Calculated properties

Formula, Symmetry, Method, Result, observed
orthorhombic Mn₆Co₅Ir intermetallic, No. 71, r2SCAN, distance to the convex hull 64 meV per atom; cohesive energy E_c 4.35 eV/atom; density of states at the Fermi level 0.71 per eV per atom; bare Sommerfeld coefficient 20.2 mJ/(mol K²); crystal density 9.47 g cm⁻³; heat of formation with spin-orbit effects included -0.174 eV/atom, -
monoclinic V₃Co₇ intermetallic, No. 12, r2SCAN, distance to the convex hull 83 meV per atom; cohesive energy E_c 4.72 eV/atom; density of states at the Fermi level 0.69 per eV per atom; bare Sommerfeld coefficient 16.4 mJ/(mol K²); crystal density 8.57 g cm⁻³, -
hexagonal PtCu intermetallic, No. 187, r2SCAN, distance to the convex hull 23 meV per atom; cohesive energy E_c 4.95 eV/atom; density of states at the Fermi level 0.39 per eV per atom; bare Sommerfeld coefficient 1.84 mJ/(mol K²); crystal density 15.72 g cm⁻³; heat of formation with spin-orbit effects included -0.153 eV/atom, "PtCu (Fm-3m): Sommerfeld coefficient 1.65 mJ/(mol K²) (disordered); PtCu (hongshiite, R-3m): density 15.63 g/cm³"
tetragonal LaMg₄Cu₂ intermetallic, No. 136, r2SCAN, distance to the convex hull 28 meV per atom; cohesive energy E_c 2.77 eV/atom; density of states at the Fermi level 0.47 per eV per atom; bare Sommerfeld coefficient 7.70 mJ/(mol K²); crystal density 4.09 g cm⁻³, -